First-principles data

When PdSe2Cl2 (C2/m) is calculated with r²SCAN+rVV10, the E_hull is 0.0 meV/atom, the atomization energy per atom is 2.99 eV/atom and the density ρ is 4.94 g cm⁻³.
When Fe2PdO5 (C2/c) is calculated with r²SCAN+U, the E_hull is 4 meV/atom and the density ρ is 5.84 g cm⁻³.
We ran r²SCAN+rVV10 on RbCuPaSe3 (Cmcm) and found that its E_hull is 0.0 meV/atom, its atomization energy per atom is 4.69 eV/atom, its density ρ is 6.16 g cm⁻³ and its spin-orbit-corrected formation energy per atom is -1.363 eV/atom.
When CuPaBO5 (C2/c) is calculated with r²SCAN, the E_hull is 60 meV/atom, the atomization energy per atom is 6.47 eV/atom, the density ρ is 7.36 g cm⁻³ and the spin-orbit-corrected formation energy per atom is -2.648 eV/atom.
We ran r²SCAN+U+rVV10 on NaCu2ZrCl8 (P-1) and found that its E_hull is 35 meV/atom and its density ρ is 3.05 g cm⁻³.
We ran r²SCAN on LaBiO2S (P21/m) and found that its E_hull is 43 meV/atom, its atomization energy per atom is 5.20 eV/atom, its density ρ is 6.72 g cm⁻³ and its spin-orbit-corrected formation energy per atom is -2.138 eV/atom.
When CsKNaAs (P-3m1) is calculated with r²SCAN+rVV10, the E_hull is 0.0 meV/atom, the atomization energy per atom is 1.98 eV/atom and the density ρ is 3.16 g cm⁻³.
We ran r²SCAN+U on LiPuVF6 (P-31c) and found that its E_hull is 65 meV/atom, its density ρ is 5.71 g cm⁻³ and its spin-orbit-corrected formation energy per atom is -3.492 eV/atom.